Calculated properties

We ran r2SCAN+U+rVV10 on NiH10As4O16 (P-1, #2) and found that its volume is 10.1 Å³ per atom.